Simulation summary

crystal & method & result \\
\hline
orthorhombic As2SO6(001) covered by cubic ZrN(100) & r²SCAN+rVV10 & shortest interatomic distance across the interface 2.07 Å; interface dipole -1.77 eV \\
Fm-3m NbN(100) on Fmmm Rb2P3(011) & r²SCAN+rVV10 & shortest interatomic distance across the interface 2.65 Å; interface dipole 1.10 eV \\
P3221 SiO2(10-10) on R3m InGaZnO4(11-20) & r²SCAN+rVV10 & shortest interatomic distance across the interface 1.64 Å \\
orthorhombic SrHfO3(010) covered by fcc Cu(100) & r²SCAN+rVV10 & shortest interatomic distance across the interface 2.02 Å; interface dipole 1.43 eV \\